DFT results

r2SCAN+rVV10 predicts that Rb2Ag2ZrS4 [C222] has a volume of the unit cell of 484.6 Å³ and a number of atoms in the cell of 18.

r2SCAN gives Ag2CdSiSSe3 [Cm] a volume of the unit cell of 396.4 Å³, a number of formula units Z of 2 and a volume per atom of 24.77 Å³.

HSE06 predicts that TcKRb₂O₄ [I4̄, No. 82] has a volume of the unit cell (Z = 2) of 331.0 Å³.

rVV10 gives Pt₂Ti₂Ca [I4/mmm, No. 139] a volume of the unit cell (Z = 2) of 207.7 Å³.

PBEsol gives NbTiZrN₃ [P3m1, No. 156] a volume of the unit cell of 63.13 Å³ and a number of formula units Z of 1.

r2SCAN predicts that MoC [Cmcm, No. 63] has a volume of the unit cell (Z = 4) of 90.02 Å³.

RPBE predicts that Ruddlesden-Popper ZrSr₂O₄ [I4/mmm, No. 139] has a volume of the unit cell of 227.3 Å³ and a number of formula units Z of 2.

r2SCAN+D3(BJ)-ATM predicts that SnRbCl₂I [P2₁/m, No. 11] has a volume of the unit cell (Z = 2) of 356.5 Å³ and a volume per atom of 35.65 Å³.

r2SCAN gives Pd₃Ho₂Sb₂ [P4̄m2, No. 115] a volume of the unit cell (Z = 1) of 147.2 Å³.

PBEsol predicts that MnLiCs₂H₆ [P3̄m1, No. 164] has a volume of the unit cell (10 atoms) of 157.2 Å³.

MACE-MPA-0 (machine-learned potential) gives Au5Sn [C2] a volume of the unit cell (12 atoms) of 228.1 Å³ and a volume per atom of 19.01 Å³.

PET-OMat-S (machine-learned potential) predicts that ordered GaAs₀.₅Sb₀.₅ [P4̄m2, No. 115] has a volume of the unit cell of 214.7 Å³ and a number of atoms in the cell of 8.

r2SCAN gives Pd₄MnSb [C2/m, No. 12] a volume of the unit cell (Z = 2) of 189.8 Å³ and a volume per atom of 15.82 Å³.

PBE gives cubic perovskite MoCaO₃ a volume of the unit cell (Z = 1) of 61.69 Å³.

r2SCAN gives RbZr5Ta2N8 [R-3m] a volume of the unit cell (hexagonal axes) of 600.5 Å³ and a number of atoms in the cell of 48.

r2SCAN predicts that Rb4H4TeS3 [Cm] has a volume of the unit cell (Z = 2) of 629.7 Å³ and a volume per atom of 26.24 Å³.

EAM (force field) gives NiPt₂Fe [I4̄m2, No. 119] a volume of the unit cell (Z = 2) of 101.7 Å³ and a volume per atom of 12.72 Å³.

PBEsol gives BeMg3S4 [P-43m] a volume of the unit cell (Z = 1) of 161.5 Å³ and a volume per atom of 20.19 Å³.

PET-MAD-S 1.6 (machine-learned potential) predicts that Ti₆Ge₂Ta [P6̄2m, No. 189] has a volume of the unit cell (Z = 1) of 152.5 Å³.

PBEsol predicts that MoSi2-type Au2Al [I4/mmm] has a volume of the unit cell (6 atoms) of 96.85 Å³.

PET-MAD-S 1.6 (machine-learned potential) predicts that Zr6ZnBi2 [P-62m] has a volume of the unit cell of 205.9 Å³ and a number of atoms in the cell of 9.

SevenNet-0 (machine-learned potential) predicts that Zn2SnO4 [Cmmm] has a volume of the unit cell (14 atoms) of 171.4 Å³.

PBEsol gives Si₅CGe₄ [Imm2, No. 44] a volume of the unit cell of 370.1 Å³ and a number of formula units Z of 2.

r2SCAN predicts that Ru₃Hf₅ [P4/mmm, No. 123] has a volume of the unit cell (8 atoms) of 144.2 Å³.